Simulation summary

Sc4BiS2 (Pnma, orthorhombic) was studied in r2SCAN+rVV10, where its unit cell volume equals 576.0 Å³ and its number of atoms in the cell equals 28.

Within HSE, YCuSTe (P21/c) is found to have a unit cell volume (16 atoms) of 346.2 Å³.

HfNb3N4 (Imm2, orthorhombic) was studied in GGA-PBE, where its unit cell volume equals 175.3 Å³ and its number of formula units Z equals 2.

Within r2SCAN+U, SrMo2O2(P2O7)2 (P21/c, monoclinic) is found to have a unit cell volume of 588.3 Å³ and a number of atoms in the cell of 46.

FeNiIr (Imm2, orthorhombic) was studied in r²SCAN, where its unit cell volume equals 74.28 Å³ and its number of atoms in the cell equals 6.

GeCSi10 (Cm, monoclinic) was studied in LDA, where its unit cell volume (24 atoms) equals 431.6 Å³ and its volume per atom equals 17.98 Å³.

Within GGA-PBEsol, Zn2HgS2Te (Imm2, orthorhombic) is found to have a unit cell volume (12 atoms) of 284.3 Å³ and a volume per atom of 23.69 Å³.

TiPdSi2 (Pmn21, orthorhombic) was studied in MACE-MPA-0 (machine-learned potential), where its unit cell volume equals 113.8 Å³, its number of atoms in the cell equals 8 and its volume per atom equals 14.23 Å³.

Within GGA-PBE, Cs3CdBr5 (I4/mcm, tetragonal) is found to have a unit cell volume of 1577 Å³ and a number of formula units Z of 4.

Within r2SCAN+D3(BJ), HfTaSe4 (P-3m1, trigonal) is found to have a unit cell volume (6 atoms) of 141.1 Å³ and a volume per atom of 23.52 Å³.

Sr5CaSSe3Te2 (Cm) was studied in HSE, where its unit cell volume (24 atoms) equals 763.4 Å³.

chalcopyrite MgSiAs2 (I-42d) was studied in HSE, where its unit cell volume (Z = 4) equals 374.9 Å³.

BaAuSn3 (I4mm, tetragonal) was studied in HSE, where its unit cell volume (10 atoms) equals 285.0 Å³.

Si7C (Cm) was studied in GFN1-xTB (tight binding), where its unit cell volume (Z = 2) equals 312.5 Å³.

Within MACE-MPA-0 (machine-learned potential), AgCu2AsS4 (Pmn21, orthorhombic) is found to have a unit cell volume of 320.3 Å³, a number of atoms in the cell of 16 and a volume per atom of 20.02 Å³.

Within r²SCAN, RuCu2Al4 (Cmmm, orthorhombic) is found to have a unit cell volume of 200.1 Å³ and a number of formula units Z of 2.